DFT results

Q: What does r2SCAN give for Mg4O(AsO4)2 (P21/c)?
A: The mean atomic volume is 11.9 A^3/atom.

Q: What does r2SCAN+rVV10 give for RbAgPS3 (C2/m)?
A: The splitting of the top two valence bands is 0.08 eV.

Q: What does r2SCAN+rVV10 give for SnS$_2$ (R$\bar{3}$m, No. 166)?
A: The calculated direct band gap is 1.57 eV and the calculated band gap in the presence of spin-orbit coupling is 1.37 eV.
Experimentally, SnS2 (CdI2 type (C6), P-3m1) has a smallest direct gap of 2.88 eV (direct transition, optical absorption). Experimentally, SnS2 (hexagonal, P-3m1) has a band gap of 2.3 eV.

Task: estimate the HSE06 result for a vacancy of Si next to interstitial F in 4H-SiC (P63mc) (remark: v_Si–F_i(+1) can rearrange into a lower defect; v_Si–F_i can rearrange into a lower defect).
Answer: E(+1/0) - E$_{VBM}$ 0.27 eV and E$_{CBM}$ - E(+1/0) 2.87 eV

Task: estimate the r2SCAN result for In$_8$PdNa$_2$ (P4/mmm, No. 123).
Answer: unscreened plasma frequency 6.20 eV, root mean square (RMS) electron velocity on the Fermi surface 10.1 ×10⁵ m/s, resistivity–mean free path product (ρλ) 13.5 ×10⁻¹⁶ Ω m², smallest principal plasma frequency 5.25 eV, ħω_p (max) 6.63 eV and ρλ product along the best axis 12.1 ×10⁻¹⁶ Ω m²

Q: What does r2SCAN+rVV10 give for CaRb$_4$Br$_6$ (R$\bar{3}$c, No. 167)?
A: The electron band mass is 0.38 mₑ.

Q: What does r2SCAN give for Cr$_{22}$CoCd$_7$S$_{40}$ (Cm, No. 8)?
A: The energy above the convex hull of competing phases is 32 meV/atom.

Q: What does MACE-MPA-0 (machine-learned potential) give for Pb2MgSbBi (Cmc21)?
A: The ΔE$_f$ is -0.06 eV/atom.